Computed values

Task: estimate the PBE+D3(BJ) result for a sheet of ZrMoS4 [Pmmn] (1 layer).
Answer: cleavage energy Ecl 0.5 J/m2

Q: What does DFT-PBEsol give for Li5Zr2 [R-3m]?
A: The D(E) averaged from about 0.2 eV below to about 0.2 eV above EF is 0.720 states/eV per atom, the Hill-averaged shear modulus GH is 13.31 GPa, the Young's modulus (Voigt–Reuss–Hill average) is 34.18 GPa, the C11 is 49.87 GPa, the C12 is 15.55 GPa and the C13 is 13.94 GPa.

Task: estimate the DFT-r2SCAN result for ordered Ba0.5Sr0.5CO3 [R-3c].
Answer: electronic contribution to the dielectric constant from r2SCAN 2.56

Q: What does DFT-PBE give for Y4ScGe3 [P-31m]?
A: The atomic volume is 24 Å³/atom.

Q: What does DFT-r2SCAN give for ZrMnAs2 [I-42d]?
A: The volumetric mass density is 4.68 g/cc, the E_compound − E_competing phases is 365 meV per atom and the energy of cohesion is 4.19 eV per atom.

Task: estimate the DFT-PBEsol result for MgNi6ZnN2 [Fm-3m].
Answer: ρ(300 K) 81 micro-ohm cm

Q: What does a learned potential, on a structure that the potential relaxed and DFT didn't give for K3Be3BP4 [P63/mmc]?
A: The volume after relaxation with a machine-learning interatomic potential instead of DFT is 21.16 Å³/atom, the energy of formation ΔEf from a machine-learned interatomic potential at the geometry optimized with that potential rather than DFT is -0.444 eV per atom and the energy relative to competing phases from a machine-learning potential, on a geometry optimized with the potential but not with DFT is 106 meV per atom.

Q: What does DFT-r2SCAN give for ordered CuAs1.5P0.5 [P-1]?
A: The volumetric mass density is 5.74 g/cc and the energy of cohesion is 3.32 eV per atom.

Q: What does r2SCAN+D4 give for C4O2N4S2 [Pnnm]?
A: The volumetric mass density is 1.90 g/cc and the E_compound − E_competing phases is 381 meV per atom.

Task: estimate the DFT-r2SCAN result for ScRu2Si2 [P4/nmm].
Answer: magnetic moment 0.0 Bohr magnetons per atom

Task: estimate the DFT-PBEsol result for CdAu5 [F-43m].
Answer: lowest zone-center optical phonon frequency (negative if imaginary) -45.30 cm^-1

Q: What does DFT-r2SCAN give for Tl2SnO3 [Cmcm]?
A: The compression modulus is 24 GPa.

Task: estimate the GW (G₀W₀@r2SCAN) result for NaLiV2O6 [R3].
Answer: calculated energy gap 4.0 eV

Task: estimate the EAM (force field) result for AgCuAl2 [P-6m2] (remark: doubtful: it relaxed to a cell whose proportions differ from the given one's by over 8%; without LO-TO splitting).
Answer: highest phonon wavenumber at q = 0 (without LO–TO splitting) 275 cm^-1

Task: estimate the r2SCAN+U result for AgMnF4 [P21/c].
Answer: volumetric mass density 5.07 g/cc and E_compound − E_competing phases -14 meV per atom

Task: estimate the DFT-r2SCAN result for BaP2O5F2 [C2].
Answer: frequency of the most intense infrared-active mode 1258 cm^-1, integrated intensity of the strongest infrared band 1159 km/mol per formula unit, total IR intensity per unit volume 36.04 km/mol per Å³, ratio of strongest-line to total infrared intensity (I_max/I_tot) 23 % and ω_max(Γ) without LO-TO splitting 1267 cm^-1